Ga3VO7 (space group R3m), temperature: 300 by PET-MAD, anharmonic (SCPH), at 300 K, on a structure that the potential relaxed and DFT didn't => equilibrium volume at 300 K (SCPH, MLIP) 11.94 Å^3/atom, lattice vibrational entropy at T = 300 K (SCPH, ML force field) 205 J/(mol K)